First-principles data

DD-RSH-CAM run on ordered Cd2Sn0.5Si0.5O4 (P2/m) finished: calculated energy band gap = 3.04 eV
MACE-MPA-0 (machine-learned potential) run on Ga3In4As4Sb3 (R3m) finished: G_VRH = 22.01 GPa, Young's modulus (Voigt–Reuss–Hill average) = 57.31 GPa, elastic stiffness constant C11 = 84.19 GPa, elastic stiffness constant C12 = 33.35 GPa, elastic stiffness constant C13 = 26.99 GPa, elastic stiffness constant C33 = 90.71 GPa
r²SCAN run on GaPd6Ba2Ge (C2/m) finished: mean atomic volume = 21.8 Å³ per atom
PET-OMat-S (machine-learned potential) run on AlGa2NSb2 (P3m1) (remark: doubtful: the cell is unstable against strain in DFT) finished: elastic stiffness constant C11 = 10.19 GPa, elastic stiffness constant C12 = 90.65 GPa, elastic stiffness constant C13 = 37.30 GPa, elastic stiffness constant C33 = 107.7 GPa, elastic stiffness constant C44 = 10.43 GPa
r2SCAN+rVV10 run on Zr3N4 (Pnma) finished: ρ_calc = 6.34 g cm⁻³, decomposition energy (negative if stable) = -37 meV/atom, cohesion energy = 7.18 eV atom⁻¹; vs observed: Zr3N4 (phase not stated): density = 5.9 g/cm³
HSE06 run on CsLiGeF6 (P312), +3% biaxial strain in the (0001) plane finished: lowest zone-center optical phonon frequency (negative if imaginary) = 40.59 cm^-1
r²SCAN run on InAu6Cu5 (P2/m) finished: ε2^inter(0.5 eV) = 86, ε2^inter(0.75 eV) = 29, ε2^inter(1 eV) = 11, ε2^inter(1.25 eV) = 5.6, ε2^inter(1.5 eV) = 3.4, ε2^inter(2 eV) = 4.7
r2SCAN+rVV10 run on CeLi2Cl6 (P-31c) finished: exfoliation energy per unit area = 10.9 meV/Å², E_exfol/atom = 45 meV/atom, single-layer ionization energy (IE) = 8.62 eV, electron affinity (EA) of a single layer = 6.63 eV
rev-vdW-DF2 run on Mo7V (R-3m) finished: N(E) within ~0.4 eV of EF = 0.576 states/eV per atom
r2SCAN+rVV10 run on ZrRhCoTe6 (P-3m1) finished: formation enthalpy = -0.54 eV atom⁻¹
r²SCAN run on SnAuRh2 (Fm-3m) finished: ε2^inter(0.5 eV) = 21, ε2^inter(0.75 eV) = 32, ε2^inter(1 eV) = 36, ε2^inter(1.25 eV) = 30, ε2^inter(1.5 eV) = 26, ε2^inter(2 eV) = 17
HSE06 + spin-orbit coupling run on Ba3Si6O12N2 (P-3), holes finished: maximum S²σ/τ at 300 K = 11 ×10¹⁰ W/(m K² s), maximum S²σ/τ at 600 K = 15 ×10¹⁰ W/(m K² s), maximum S²σ/τ at 900 K = 14 ×10¹⁰ W/(m K² s)
TASK run on SnTi2PbO6 (Fm-3m) finished: directional harmonic mean hole mass ⟨1/mh*⟩⁻¹ = 0.454 m_e
r2SCAN with HSE06 band edges run on NZP-type SrZr4P6O24, hydrogen interstitial, growth conditions most conducive to defect formation finished: defect formation energy at the valence band maximum (q = +1) = -2.23 eV, defect formation energy at the valence band maximum (q = 0) = 3.12 eV, defect formation energy at the valence band maximum (q = -1) = 7.03 eV
PBEsol+DMFT run on MgV2O5 (Cmcm) finished: largest long-lived d-shell local moment in the paramagnetic state = 1.014 Bohr magnetons, largest instantaneous d-shell magnetic moment = 1.593 Bohr magnetons
r2SCAN+rVV10 run on H2S (Pbcm) finished: bulk modulus divided by modulus of rigidity = 1.94, longitudinal sound velocity = 3.26 km/s, shear wave velocity = 1.80 km/s, average elastic wave velocity vm = 2.01 km/s, Debye temperature θD = 248 K, κph,min = 0.66 W/m·K; vs observed: H2S (phase not stated): Debye temperature = 130 K (calorimetric, from low-temperature heat capacity)